First-principles data

Within LDA, CsI2 (C2/m) ((100)-plane biaxial strain: -1%) is found to have an energy relative to the unstrained structure of 0.789 meV atom⁻¹ and an average in-plane stress (σxx + σyy)/2 (tensile > 0) of -0.258 GPa. Within MACE-MPA-0 (machine-learned potential), HfZr4CN4 (R3m) (+1.5% uniaxial strain along [1-100], other dimensions held) is found to have an energy relative to the unstrained structure of 3.770 meV atom⁻¹ and an axial stress under uniaxial loading (tensile positive) of 6.458 GPa. In2Al3P4Sb (R3m) (-1% biaxial strain in the (11-20) plane) was studied in r2SCAN+D3(BJ), where its energy relative to the unstrained structure equals 2.299 meV atom⁻¹ and its average in-plane stress (σxx + σyy)/2 (tensile > 0) equals -1.542 GPa. Ca3Ti2O7 (Cmc21) (-0.75% biaxial strain in the (001) plane) was studied in PBEsol, where its energy relative to the unstrained structure equals 1.176 meV atom⁻¹ and its average in-plane stress (σxx + σyy)/2 (tensile > 0) equals -2.069 GPa. TaTi3C2Ge2 (Pmm2) (+0.8% [001] uniaxial strain) was studied in PBEsol, where its energy relative to the unstrained structure equals 0.620 meV atom⁻¹ and its axial stress under uniaxial loading (tensile positive) equals 1.920 GPa. TiCo4Pt (F-43m) ((111)-plane biaxial strain: -1.5%) was studied in PBEsol, where its energy relative to the unstrained structure equals 6.342 meV atom⁻¹ and its average in-plane stress (σxx + σyy)/2 (tensile > 0) equals -5.763 GPa. Mg5Y (Cmmm) (+2.4% [001]/[100] shear strain) was studied in MEAM (force field), where its energy relative to the unstrained structure equals 1.079 meV atom⁻¹ and its tangential stress equals 0.597 GPa. Within PET-MAD-S 1.6+D3(BJ) (machine-learned potential), Ti4SnS10 (C2/m) (+1.2% biaxial strain in the (001) plane) is found to have an energy relative to the unstrained structure of 1.819 meV atom⁻¹ and an average in-plane stress (σxx + σyy)/2 (tensile > 0) of 1.120 GPa. Within r2SCAN, cubic antiperovskite Sr3SnO ((001)-plane biaxial strain: +2.4%) is found to have an energy relative to the unstrained structure of 9.888 meV atom⁻¹ and an average in-plane stress (σxx + σyy)/2 (tensile > 0) of 2.320 GPa. Within EAM (force field), Ta2Mo5 (R-3m) ((10-10)-plane biaxial strain: +2%) is found to have an energy relative to the unstrained structure of 15.50 meV atom⁻¹ and an average in-plane stress (σxx + σyy)/2 (tensile > 0) of 7.526 GPa. Within r2SCAN+D3(BJ), HfSnS4 (C2/m) (+1.5% biaxial strain in the (100) plane) is found to have an energy relative to the unstrained structure of 4.812 meV atom⁻¹ and an average in-plane stress (σxx + σyy)/2 (tensile > 0) of 2.279 GPa. Within LDA, CsRbHCl (R3m) ((0001)-plane biaxial strain: +1.6%) is found to have an energy relative to the unstrained structure of 1.055 meV atom⁻¹ and an average in-plane stress (σxx + σyy)/2 (tensile > 0) of 0.319 GPa. Within PBEsol, wurtzite GaAs (P63mc) (+3% biaxial strain in the (11-20) plane, other dimensions held) is found to have an energy relative to the unstrained structure of 20.35 meV atom⁻¹ and an average in-plane stress (σxx + σyy)/2 (tensile > 0) of 4.406 GPa. W2Pt4Ni3 (C2/m) (+1.2% uniaxial strain along [100]) was studied in PET-OMat-S (machine-learned potential), where its energy relative to the unstrained structure equals 1.328 meV atom⁻¹ and its axial stress under uniaxial loading (tensile positive) equals 2.499 GPa. Within PET-OMat-S (machine-learned potential), ordered Mg0.4Cd0.4Zn0.2Te (R3m) (+2.25% [0001]/[1-100] shear strain) is found to have an energy relative to the unstrained structure of 0.529 meV atom⁻¹ and a tangential stress of 0.240 GPa. Within PBEsol, K2MgGeSe4 (I-42m) ((110)-plane biaxial strain: +3.6%) is found to have an energy relative to the unstrained structure of 10.65 meV atom⁻¹ and an average in-plane stress (σxx + σyy)/2 (tensile > 0) of 1.718 GPa. Within LDA, MgLaCu2 (Fm-3m) ((111)-plane biaxial strain: +3.6%) (remark: doubtful) is found to have an energy relative to the unstrained structure of 9.065 meV atom⁻¹. 2H-SnS2 (P-3m1) (-0.8% biaxial strain in the (10-10) plane) was studied in BEEF-vdW, where its energy relative to the unstrained structure equals 0.722 meV atom⁻¹ and its average in-plane stress (σxx + σyy)/2 (tensile > 0) equals -0.530 GPa. Within PBEsol, Ga2AlInAs3Sb (Cm) (+1% biaxial strain in the (100) plane) is found to have an energy relative to the unstrained structure of 2.079 meV atom⁻¹ and an average in-plane stress (σxx + σyy)/2 (tensile > 0) of 1.276 GPa. Within PBEsol+D3, K2HOCl (P21/m) (+2% uniaxial strain along [001]) is found to have an energy relative to the unstrained structure of 0.840 meV atom⁻¹ and an axial stress under uniaxial loading (tensile positive) of 0.681 GPa. Mg2Pb2SnS5 (R3m) (-1.2% [0001] uniaxial strain) was studied in PBEsol, where its energy relative to the unstrained structure equals 0.722 meV atom⁻¹ and its axial stress under uniaxial loading (tensile positive) equals -0.864 GPa. Na3TeF (Pm-3m) (uniaxial ε_[111] = +3.6%, ε⊥ = 0) was studied in r2SCAN, where its energy relative to the unstrained structure equals 4.893 meV atom⁻¹ and its axial stress under uniaxial loading (tensile positive) equals 2.064 GPa. Within r2SCAN, Al2SSe2 (Cc) ((010)-plane biaxial strain: +1%) is found to have an energy relative to the unstrained structure of 1.123 meV atom⁻¹ and an average in-plane stress (σxx + σyy)/2 (tensile > 0) of 0.733 GPa. Within PET-OMat-S (machine-learned potential), AgAl4 (R-3m) (uniaxial ε_[1-100] = -3.6%, ε⊥ = 0) is found to have an energy relative to the unstrained structure of 8.021 meV atom⁻¹ and an axial stress under uniaxial loading (tensile positive) of -4.545 GPa. ordered Cd0.25Zn0.5Hg0.25Se0.25Te0.75 (Cm) ((001) plane strained biaxially by +2%, remaining dimensions unchanged) was studied in Stillinger-Weber (force field), where its energy relative to the unstrained structure equals 8.269 meV atom⁻¹ and its average in-plane stress (σxx + σyy)/2 (tensile > 0) equals 2.178 GPa. Within MACE-MPA-0 (machine-learned potential), Ti2HfVN4 (R3m) (+1.5% biaxial strain in the (0001) plane) is found to have an energy relative to the unstrained structure of 5.573 meV atom⁻¹ and an average in-plane stress (σxx + σyy)/2 (tensile > 0) of 5.999 GPa. Within LDA, rocksaline MgMoN2 ((0001)-plane biaxial strain: +1%) is found to have an energy relative to the unstrained structure of 4.077 meV atom⁻¹ and an average in-plane stress (σxx + σyy)/2 (tensile > 0) of 7.097 GPa. PbSnSSe (R3m) ((0001)-plane biaxial strain: +1.6%) was studied in SOGGA, where its energy relative to the unstrained structure equals 3.006 meV atom⁻¹ and its average in-plane stress (σxx + σyy)/2 (tensile > 0) equals 1.192 GPa. Within PBEsol, α-SrSiO3 (C2/c) ((100)-plane biaxial strain: -0.8%) is found to have an energy relative to the unstrained structure of 0.935 meV atom⁻¹ and an average in-plane stress (σxx + σyy)/2 (tensile > 0) of -1.280 GPa. kesterite-type Cu2ZnGeS4 (-3% [110] uniaxial strain) was studied in LDA, where its energy relative to the unstrained structure equals 5.638 meV atom⁻¹ and its axial stress under uniaxial loading (tensile positive) equals -3.311 GPa. Within rSCAN, GaAlNP (P3m1) (-0.75% uniaxial strain along [11-20]) (remark: doubtful: the cell isn't fully relaxed) is found to have an energy relative to the unstrained structure of 0.450 meV atom⁻¹ and an axial stress under uniaxial loading (tensile positive) of -1.341 GPa. W5Ta (P4/mmm) ((001)-plane biaxial strain: +1%) was studied in PET-OMAD-S (machine-learned potential), where its energy relative to the unstrained structure equals 3.988 meV atom⁻¹ and its average in-plane stress (σxx + σyy)/2 (tensile > 0) equals 3.974 GPa.